Q: What does HSE06 defect energies with mass action give for niobium-doped MoS2 with a dopant concentration of 10^20.32 cm⁻³, grown at 1100 °C and anion share 0.85?
A: The log₁₀ of the free-hole density n_h in cm⁻³ is 19.59 and the solute supersaturation Δμ is -0.365 eV.

Q: What does r2SCAN give for Li5BiO5 [C2/m]?
A: The ρ is 4.65 g/cm3, the signed distance to the hull of all other phases (positive above) is 0 meV atom⁻¹ and the cohesive energy per atom is 3.99 eV per atom.

Q: What does PBE give for a two-dimensional crystal of NbS2 (niobium disulphide)?
A: The electronic density of states near the Fermi level (within about 0.2 eV) is 0.850 states/eV per atom.

Q: What does r2SCAN, for the best-conducting or the mean polarisation give for rock-salt SnSb [Fm-3m]?
A: The photon energy at which the interband ε_2 reaches 1 for the best-conducting or the mean polarization is 0.60 eV and the lowest plasmon energy (best-conducting or mean polarization) is 4.99 eV.